{"formula": "ZnGaON", "sg": "Pca2₁, orthorhombic", "xc": "r²SCAN", "percentage lattice strain Δa/a at 1% volume dilatation": 0.33, "percent change in lattice parameter b per 1% change in volume": 0.35, "percentage lattice strain Δc/c at 1% volume dilatation": 0.32}
{"formula": "HfZrTiSe6", "sg": "Cm", "xc": "r2SCAN+D3(BJ)", "density [g/cm3]": 6.029, "mean distance to the closest neighbouring atom [Å]": 2.610, "lattice parameter along the a axis [Å]": 13.85, "unit-cell edge length b [Å]": 3.698, "lattice constant c [Å]": 8.869, "lattice angle β of the conventional cell [degrees]": 106.3}